monoclinic F8 Fe1 Pd2 (C2/m) / r²SCAN+U / elastic constant (C44) 9.4 GPa / elastic constant (C55) 11.8 GPa / elastic constant (C66) 23.1 GPa / elastic constant (C15) -18.9 GPa / elastic constant (C25) -0.5 GPa / elastic constant (C35) -11.2 GPa
monoclinic Fe2 O7 P2 (P2₁/c) / r²SCAN+U / Neel temperature 11 K / mean field temperature 18 K / Curie Weiss temperature -0.99 K / magnon bandwidth 3.6 meV / fastest magnon speed 0.83 km/s / slowest magnon speed 0.19 km/s
monoclinic ordered Ga₀.₂₅Al₀.₇₅N (Pm), Ho substituting for Ga, at the defect's most favorable μ limit / r²SCAN with HSE06 band edges / formation energy with Fermi level at valence band top (charge +1) 1.56 eV / formation energy with Fermi level at valence band top (charge 0) 1.94 eV
orthorhombic Au1 K1 Na1 Sb1 (Amm2) / r²SCAN+rVV10 / energy above hull 37 meV/atom / cohesive energy 2.67 eV/atom / density 5.39 g/cm³ / formation energy with spin-orbit coupling -0.503 eV/atom
Li3TaSe4 (P-43m), (100) surface / r²SCAN+rVV10 / surface energy 0.3 J/m2
1T-HfSe₂, T = 600 K / r²SCAN+rVV10 / median free path (heat carriers) 32 nm / median speed (heat carriers) 2.5 km/s / median lifetime (heat carriers) 11 ps
Ca3Zr2O7 (Cmcm) / r²SCAN / mean electronic permittivity 3.99
cubic Cs1 Ge17 Na2 (Fd-3m) / r²SCAN / interband ε2 (0.5 eV) 54 / interband ε2 (0.75 eV) 20 / interband ε2 (1 eV) 8.2 / interband ε2 (1.25 eV) 3.9 / interband ε2 (1.5 eV) 2.4 / interband ε2 (2 eV) 3.2
monoclinic Mg2 Ni3 O6 (C2) / r²SCAN+U / volume 10 Å³/atom
hexagonal La3 Li3 Pb1 Sn2 (P-62m) / r²SCAN / energy of formation -0.8 eV/atom
Pm-3m Cu3Au(111) on Pbcm PbO(100) / r²SCAN+rVV10 / shortest distance across 2.77 Å / interface dipole 1.31 eV
VFePd6 (P4/mmm) / r²SCAN / permittivity at 633 nm (ε1) -9.4 / permittivity at 633 nm (ε2) 30